[r2SCAN] A15 V3Ir in Pm-3n: density of states at the Fermi level with spin-orbit coupling = 0.46 per eV per atom, E_coh (SOC) = 5.64 eV per atom
[r2SCAN] Rh2IrGa8 in No. 12: density of states at the Fermi level with spin-orbit coupling = 0.31 per eV per atom
[r2SCAN] ScPtSi3 in No. 65: density of states at the Fermi level with spin-orbit coupling = 0.24 per eV per atom, E_coh (SOC) = 5.29 eV per atom
[r2SCAN] AuBi in No. 63: density of states at the Fermi level with spin-orbit coupling = 0.44 per eV per atom